Computed values

Crystal, Symmetry, Theory, Result
Sn₂Ge₂STeSe₂, Pm, r2SCAN+rVV10, volume of the unit cell 208.9 Å³; number of formula units Z 1; volume per atom 26.11 Å³
CsCl-type AuY, -, RPBE, volume of the conventional unit cell 48.26 Å³; number of formula units Z 1
HgAg, Pmma, r2SCAN, volume of the conventional unit cell 78.40 Å³; number of formula units Z 2
lanthanum orthoferrite (LaFeO₃), Pm3̄m, PBEsol, unit cell volume (5 atoms) 55.19 Å³